When IrSrBa2 in Cmcm is calculated with r2SCAN+rVV10, the net spin moment is 0.05 μB per atom.
We ran r2SCAN+rVV10 on TiIr2O7 in C2/c and found that its net spin moment is 0.00 μB per atom.
When Be4Co in I4/m is calculated with r2SCAN, the net spin moment is 0.00 μB per atom.
When rutile cobalt difluoride is calculated with PBE (remark: in its own antiferromagnetic order), the net spin moment is 0.00 μB per atom.
We ran r2SCAN on PdAg7F12 in R-3 and found that its net spin moment is 0.05 μB per atom.
Measurements on unstrained Fe (bcc α) find a saturation moment per atom of 2.2 μB. We ran PBEsol on Fe (elemental iron) in Fm-3m (+1.5% strain along the [111] axis, no transverse cell relaxation) (remark: doubtful) and found that its net spin moment is 0.46 μB per atom.
We ran r2SCAN on V6MoFe in Cmmm and found that its net spin moment is 0.02 μB per atom.
We ran PBEsol on Pb2Sc4O in I4/mmm (remark: the magnetic order is undecided) and found that its net spin moment is 0.07 μB per atom.
When AlKTe2 in I4/mcm is calculated with r2SCAN+rVV10, the net spin moment is 0.00 μB per atom.
We ran r2SCAN+U on Cr3Ti4P6O24 in P-1 and found that its net spin moment is 0.00 μB per atom.
When SrCr4Se8 in R-3m (spins alternating (10-10) planes) is calculated with r2SCAN, the net spin moment is 0.01 μB per atom.
When Ag5Ba2O6 in P4/mmm is calculated with r2SCAN, the net spin moment is 0.00 μB per atom.
When rocksalt gadolinium monoarsenide is calculated with r2SCAN+D3 (remark: in its own antiferromagnetic order), the net spin moment is 0.00 μB per atom.
We ran r2SCAN on Zr2BiTlSe6 in R-3 and found that its net spin moment is 0.00 μB per atom.
When Zr2Mn3Al9 in Cmcm is calculated with r2SCAN, the net spin moment is 0.00 μB per atom.
We ran rev-vdW-DF2 on VHf2Se4Te2 in P3m1 (at the lattice parameters of Mo2VSe4Te2) and found that its net spin moment is 0.11 μB per atom.
We ran r2SCAN on NbNa2F6 in P42/mnm (remark: the magnetic order is undecided) and found that its net spin moment is 0.11 μB per atom.
When MnNaS2 in Pmn21 is calculated with r2SCAN, the net spin moment is 0.00 μB per atom.
When PtNiTeO6 in P42nm is calculated with r2SCAN+U, the net spin moment is 0.00 μB per atom.
In experiments on unstrained CrPt3 (Cu3Au type, Pm-3m), the saturation moment per atom is 0.545 μB (0 K, ordered state). We ran HSE06 on L12 CrPt3 in Pm-3m (-1.5% biaxial strain in the (001) plane) and found that its net spin moment is 0.71 μB per atom.
When Mn2SiB2 in Cmmm is calculated with r2SCAN, the net spin moment is 0.00 μB per atom.
When MnCr2V in F-43m is calculated with PBEsol, the net spin moment is 0.00 μB per atom.
We ran r2SCAN on MnNb3 in Fm-3m and found that its net spin moment is 0.00 μB per atom.
When Sr4ON2 in P21/c is calculated with r2SCAN, the net spin moment is 0.00 μB per atom.
When GdICl2 in C2/m is calculated with r2SCAN+rVV10, the net spin moment is 0.00 μB per atom.
When Co2NaSe2 in I4/mmm is calculated with PBEsol, the net spin moment is 0.37 μB per atom.
When PtCo5MoTa in Amm2 is calculated with PBEsol, the net spin moment is 0.22 μB per atom.
We ran SOGGA on MoMn3S4 in P-43m (remark: doubtful) and found that its net spin moment is 1.12 μB per atom.
When Hf3VRh4 in I4/mmm (on the lattice of Nb3VRh4) is calculated with PBEsol, the net spin moment is 0.10 μB per atom.
When FeSi4O4 in Cmmm is calculated with r2SCAN+rVV10, the net spin moment is 0.28 μB per atom.
When Pu3YTe4 in Cmmm is calculated with r2SCAN+rVV10, the net spin moment is 0.73 μB per atom.
We ran r2SCAN on LuB3 in Cmmm and found that its net spin moment is 0.00 μB per atom.